We ran HSE06 on a bismuth–carbon defect pair (Bi_Si–C_i) in c-Si (remark: the host may rearrange around Bi_Si–C_i(0)) and found that its total spin moment for q = 0 is 1 μ_B.

We ran HSE06 on an aluminum–yttrium defect pair (Al_Ti–Y_Ti) in anatase (TiO2) and found that its total spin moment for q = 0 is 0 μ_B and its total spin moment for q = -2 is 0 μ_B.